DFT results

With r2SCAN+rVV10, we obtain for Sn$_{3}$Sr$_{14}$P$_{12}$ (#146) an elastic tensor component C$_{11}$ of 88.4 GPa, an elastic tensor component C$_{12}$ of 28.4 GPa, an elastic tensor component C$_{13}$ of 29.4 GPa, an elastic tensor component C$_{33}$ of 67.4 GPa, an elastic tensor component C$_{44}$ of 31.7 GPa and an elastic tensor component C$_{14}$ of 2.4 GPa. With r2SCAN+U, we obtain for CaMnSi2O6 (C2/c) an elastic tensor component C$_{44}$ of 68.4 GPa, an elastic tensor component C$_{55}$ of 43.3 GPa, an elastic tensor component C$_{66}$ of 61.6 GPa, an elastic tensor component C$_{15}$ of 24.1 GPa, an elastic tensor component C$_{25}$ of 12.9 GPa and an elastic tensor component C$_{35}$ of 31.4 GPa. Calculations on ZnRuCoGe (#216) with r²SCAN yield an elastic tensor component C$_{11}$ of 284 GPa, an elastic tensor component C$_{12}$ of 136 GPa and an elastic tensor component C$_{44}$ of 92.8 GPa. Calculations on AlZn$_{2}$Pt$_{2}$RhZr$_{3}$ (#38) with r²SCAN yield an elastic tensor component C$_{44}$ of 49.0 GPa, an elastic tensor component C$_{55}$ of 69.4 GPa and an elastic tensor component C$_{66}$ of 72.9 GPa. Calculations on Ca$_{4}$Ni$_{3}$C$_{3}$N$_{2}$ (#12) with r²SCAN yield an elastic tensor component C$_{44}$ of 29.6 GPa, an elastic tensor component C$_{55}$ of 73.0 GPa, an elastic tensor component C$_{66}$ of 19.8 GPa, an elastic tensor component C$_{15}$ of -32.4 GPa, an elastic tensor component C$_{25}$ of 7.9 GPa and an elastic tensor component C$_{35}$ of -10.7 GPa. With r²SCAN, we obtain for AuMg$_{2}$BaGe (#107) an elastic tensor component C$_{11}$ of 98.3 GPa, an elastic tensor component C$_{12}$ of 20.1 GPa, an elastic tensor component C$_{13}$ of 38.2 GPa, an elastic tensor component C$_{33}$ of 75.6 GPa, an elastic tensor component C$_{44}$ of 31.9 GPa and an elastic tensor component C$_{66}$ of 26.4 GPa. Calculations on NbSrBaO$_{4}$ (#107) with r²SCAN yield an elastic tensor component C$_{11}$ of 258 GPa, an elastic tensor component C$_{12}$ of 66.4 GPa, an elastic tensor component C$_{13}$ of 82.1 GPa, an elastic tensor component C$_{33}$ of 208 GPa, an elastic tensor component C$_{44}$ of 48.2 GPa and an elastic tensor component C$_{66}$ of 54.5 GPa. Calculations on N$_{2}$H$_{7}$Zn$_{4}$P$_{3}$O$_{12}$ (#2) with r²SCAN yield an elastic tensor component C$_{11}$ of 78.1 GPa, an elastic tensor component C$_{12}$ of 22.8 GPa, an elastic tensor component C$_{13}$ of 23.3 GPa, an elastic tensor component C$_{22}$ of 49.9 GPa, an elastic tensor component C$_{23}$ of 20.4 GPa and an elastic tensor component C$_{33}$ of 66.1 GPa.